ScSe3 (space group Cmcm) by r²SCAN+rVV10 → Sc phonon band center 183 cm⁻¹, Se phonon band center 135 cm⁻¹
Au1 Cl1 I2 Li4 (space group P2/m, monoclinic) by GGA-PBEsol → mean high-frequency relative permittivity 5.463, polarization-averaged long-wavelength refractive index 2.337